| formula | symmetry | case | theory | remark | result |
|---|---|---|---|---|---|
| tetragonal Ca3YO4 | I4/mmm, No. 139 | - | r2SCAN | - | minimum principal-axis plasma energy ħω_p,min 3.66 eV; middle principal plasma frequency normalised by the highest 1; fraction of incident solar radiation absorbed by a flat surface 39 %; daylight transmittance at a film thickness of 10 nm 97 %; plasmonic figure of merit −ε′/ε″ at 633 nm 2.98; R(633 nm) 73 % |
| triclinic C11H7ClN4O | P-1, No. 2 | - | r2SCAN+rVV10 | - | average Bader charge of C 0.53 e; average Bader charge of H 0.11 e; average Bader charge of O -1.22 e; average Bader charge of N -1.29 e; average Bader charge of Cl -0.24 e |
| Mo2PtS6 | P-3m1 | - | r2SCAN+rVV10 | - | formation enthalpy -0.63 eV atom⁻¹ |
| La5Ge2Bi | I4/mcm | - | r2SCAN | - | Vzz at the Ge nucleus -4.87 ×10²¹ V/m²; Ge-site field-gradient asymmetry parameter 0.51; size of the Ge NMR quadrupolar coupling CQ 23.1 MHz; highest Ge NQR frequency 3.76 MHz; Vzz at the Bi nucleus 1.33 ×10²¹ V/m²; Bi-site field-gradient asymmetry parameter 0.00 |
| AlN(11-20) [P63mc]/Bi2MoO6(120) [Pca21] heterojunction | - | - | r2SCAN+rVV10 with HSE06 band edges | - | VBO (film relative to the substrate) 0.90 eV; CBO (film relative to the substrate) 3.50 eV |
| cubic Cu7Cd | Fm-3m, No. 225 | pressure: 10 GPa | OFR2 | - | calculated VBM–CBM gap 0.00 eV |
| rhombohedral Mn2FeTaO6 | R3, No. 146 | - | r2SCAN+U | - | total magnetic moment per atom 0.00 μB/atom |
| monoclinic Rb3LaNp2Te6 | C2/m, No. 12 | - | r2SCAN+rVV10 | - | volume 39.4 Å³ per atom |
| Ru(0001) on TiO2(001) (brookite structure) | - | - | r2SCAN+rVV10 | this method failed a lab check: a work of adhesion's change between two substrates | interfacial work of separation 1.55 J/m2; interfacial work of adhesion (bounded above by 2γ of the metal) 1.55 J/m2; equilibrium contact angle 121 deg |
| tetragonal CaAg3Ga | I4mm, No. 107 | - | PBEsol | without LO-TO splitting | highest-frequency Γ mode without LO–TO splitting 213 1/cm |
| W0.8La0.2 glass | - | - | r2SCAN | a learned potential made the glass; the alloy has partly unmixed | mass per unit volume 13.8 g/cc |
| Y5Pt4 | C2/m | - | PBEsol | - | electronic density of states near the Fermi level (within about 0.2 eV) 0.686 states/eV per atom |
| triclinic Sn2Ge4Si3C3 | P1, No. 1 | - | PBEsol | doubtful: it relaxed to a cell whose proportions differ from the given one's by over 8% | formation enthalpy 0.59 eV atom⁻¹ |
| orthorhombic FeSb2 (iron diantimonide) | Pnnm, No. 58 | (110) surface, outermost layer Sb, subsurface Sb and 2 Fe | r2SCAN | - | E_vac − EF 4.64 eV |
| LiCoAsO4 | P21/m | - | r2SCAN+U shifted to the HSE06 gap | - | long-wavelength index of refraction 1.84; high-frequency dielectric constant 3.39; 589 nm refractive index 1.87; long-wavelength refractive-index anisotropy 0.050; birefringence at a wavelength of 589 nm 0.052; Abbe number (νd) 39 |
| orthorhombic La3FeO6 | Cmc21, No. 36 | - | r2SCAN+U | - | average Bader charge of La 2.14 e; average Bader charge of Fe 1.73 e; average Bader charge of O -1.36 e |
| tetragonal BaSr2CrO5 | I4/mcm, No. 140 | at a temperature of 300 K | r2SCAN+U | - | 50% thermal conductivity accumulation frequency 58 1/cm; 90% thermal conductivity accumulation frequency 312 1/cm |
| monoclinic Cs2Cd3S5 | C2, No. 5 | - | r2SCANh | - | formation enthalpy -0.92 eV atom⁻¹ |
| rhombohedral LiAsF6 (lithium hexafluoroarsenate(V)) | R-3, No. 148 | F_i center | r2SCAN with HSE06 band edges | - | ZPL position for hole capture by a center of charge -1 4.83 eV; Franck-Condon shift dFC for capture of a hole by a center of charge -1 2.52 eV; average phonon energy ⟨ħω⟩ for hole trapping at a defect of charge -1 28 meV; lower bound on the Huang–Rhys factor S for hole capture in charge state -1 89.4; crossing-point barrier for nonradiative multiphonon hole capture by the center in charge state -1 0.53 eV; peak emission energy Eem for hole capture at charge -1 (if radiative) 2.31 eV |
| orthorhombic NaPtIrO4 | Imma, No. 74 | - | r2SCAN | - | cohesive energy Ec including the spin-orbit interaction 4.42 eV atom⁻¹ |
| VP3O9 | Cc | - | r2SCAN+U | - | saturation magnetic polarisation Js 0.14 T |
| monoclinic CaInF5 | C2/c, No. 15 | H_i center, at the chemical potential limit most favorable to the defect | r2SCAN with HSE06 band edges | - | ΔEf(q = +1) with the Fermi energy at the VBM -3.65 eV; ΔEf(q = 0) with the Fermi energy at the VBM 1.43 eV; ΔEf(q = -1) with the Fermi energy at the VBM 7.42 eV |
| orthorhombic EuB4O7 (europium(II) tetraborate) | Pmn21, No. 31 | - | r2SCAN | - | total magnetic moment per atom 0.58 μB/atom |
| orthorhombic La2PdIrIn4 | Amm2, No. 38 | - | vdW-DF-cx | doubtful: it includes the strain energy of another functional's geometry | formation enthalpy -0.63 eV atom⁻¹ |
| monoclinic Ni8Ir2Zn | C2/m, No. 12 | - | r2SCAN | - | partial DOS of Ni 3d states at EF per eV and Ni atom 0.99; partial DOS of Ir 5d states at EF per eV and Ir atom 0.94; partial DOS of Zn 3d states at EF per eV and Zn atom 0.014 |
| rhombohedral GaGeSe | R-3m, No. 166 | - | DD-RSH-CAM with spin-orbit coupling | - | calculated VBM–CBM gap 1.23 eV |
| orthorhombic CsBeF3 | Pnma, No. 62 | - | r2SCAN | - | F_vib(50 K) 59 meV per atom; F_vib(100 K) 55 meV per atom; F_vib(200 K) 37 meV per atom; F_vib(298 K) 10 meV per atom; F_vib(600 K) -106 meV per atom; F_vib(1000 K) -317 meV per atom |
| amorphous Nb40Ti38La22 oxide | - | - | r2SCAN+rVV10 | a learned potential made the glass | density (d) 4.904 g/cc; Young modulus 95.427 GPa; cation coordination number (mean) 6.144; bond length averaged over all bonds 2.118 Å; energy of formation ΔEf -3.247 eV atom⁻¹ |
| C11H12O6 | P-1 | - | r2SCAN+rVV10 | - | n-type DOS effective mass 5.4 m_0; effective density of states in the conduction band at 300 K 3.2e+20 cm⁻³; energy separation between the two lowest conduction bands 0.19 eV; effective mass (holes) 8.0 m_0; hole DOS mass mdh 6.0 m_0; valence-band effective DOS at 300 K 3.7e+20 cm⁻³ |
| Sr2Ca2Mn3FeO12 | Pm | - | r2SCAN+U | - | local magnetic moment on Fe 3.43 μB |
| orthorhombic ordered In0.75Al0.25As0.5Sb0.5 | Amm2, No. 38 | - | PBEsol+D3(BJ) | doubtful: the k-points may have missed a band edge, or a crossing of bands | calculated electronic gap between occupied and empty levels 0.104 eV |
| tetragonal Cs2AgI | P4/mmm, No. 123 | - | HSE06 | - | lattice parameter along the a axis 4.615 Å; cell parameter along the c axis 9.297 Å; theoretical density 4.198 g/cc; avg. NN distance rNN 3.999 Å |